## HfSiTe4 (space group #36)
r²SCAN+rVV10 results
unit cell volume (24 atoms): 696.2 Å³

## Ir3Ta (space group #59)
HSE06 hybrid DFT results
unit cell volume (Z = 2): 117.7 Å³

## Cu2CdZnO4 (space group I-42m)
r2SCAN meta-GGA results
unit cell volume: 176.4 Å³
number of atoms in the cell: 16

## Pd3NaB (space group #191)
mBEEF results
unit cell volume (Z = 2): 146.2 Å³
volume per atom: 14.62 Å³

## Zn2CaSi2 (space group #194)
DFT (PBEsol) results
unit cell volume: 195.5 Å³
number of atoms in the cell: 10

## NbLaSr2O6 (space group #123)
SevenNet-l3i5 (machine-learned potential) results
unit cell volume (10 atoms): 164.2 Å³

## rutile (TiO2)
PW91 results
unit cell volume (6 atoms): 63.81 Å³

## rock-salt ScN (space group #225)
MACE-MPA-0 (machine-learned potential) results
unit cell volume: 92.12 Å³
number of formula units Z: 4

## Sn2GaZnBa (space group #119)
r2SCAN meta-GGA results
unit cell volume: 269.0 Å³
number of formula units Z: 2

## K2CsOI (space group #123)
MACE-MPA-0 (machine-learned potential) results
unit cell volume (Z = 1): 176.8 Å³

## Ga4CoLi11 (space group #215)
r2SCAN meta-GGA results
unit cell volume (16 atoms): 243.0 Å³

## KBCF6 (space group P21/c)
r2SCAN meta-GGA results
unit cell volume: 476.3 Å³
number of formula units Z: 4

## CoC4H2O4·3H2O (space group P-1)
r²SCAN+rVV10 results
unit cell volume: 361.6 Å³
number of formula units Z: 2
volume per atom: 9.040 Å³

## Ba4CrSe5 (space group P4/nmm)
r²SCAN+rVV10 results
unit cell volume (20 atoms): 655.6 Å³

## MoW3O8 (space group #1)
r2SCAN meta-GGA results
unit cell volume: 132.7 Å³
number of formula units Z: 1

## GaWPt2 (space group #225)
DFT (PBEsol) results
unit cell volume (16 atoms): 245.3 Å³
volume per atom: 15.33 Å³